CoNi₃ intermetallic [I4/mmm, no. 139] | DFT (r2SCAN) | elastic constant (C11) 283 GPa | elastic constant (C12) 188 GPa | elastic constant (C13) 184 GPa | elastic constant (C33) 304 GPa | elastic constant (C44) 146 GPa | elastic constant (C66) 163 GPa